| compound | symmetry | functional | result |
|---|---|---|---|
| orthorhombic CuMg$_2$GaS$_4$ | Pmn2$_1$ | HSE06 | magnetic moment 0.00 μB/formula unit |
| NaAgCdAs2 | I-4m2 | r2SCAN | total magnetic moment 0.00 μB/formula unit |
| monoclinic BaLaThCu$_3$Bi$_3$Sb | Cc | r²SCAN+rVV10 | total magnetic moment 0.00 μB per formula unit |
| monoclinic GaTi$_2$SbO$_8$ | P2/c | r²SCANh | total spin moment 0.00 μB/formula unit |
| rhombohedral GaAl$_7$O$_{12}$ | R-3 | r2SCAN | magnetic moment 0.00 μB per formula unit |
| D022 TiAl$_3$ | - | r2SCAN | total magnetic moment 0.00 μB/formula unit |
| Ba2CaTeO6 | Fm-3m | r2SCAN | net magnetic moment 0.00 μB/formula unit |
| SrF2 | P-62m | r2SCAN | magnetic moment 0.00 μB per formula unit |